EuZnB5O10 (space group P2_1/c), europium-151 Mössbauer spectra
functional: r²SCAN
Eu Mössbauer isomer shift with respect to EuF3: 0.5 mm/s

EuMgNiH4 (space group P2_13), europium-151 Mössbauer spectra
functional: r²SCAN
Eu Mössbauer isomer shift with respect to EuF3: -11.6 mm/s
Eu Mössbauer quadrupole coupling constant e²qQ: 20.77 mm/s
zz component of the Eu electric-field-gradient tensor in its principal axis system: 16.5 ×10²¹ V/m²
electric field gradient asymmetry η at the europium nucleus: 0.00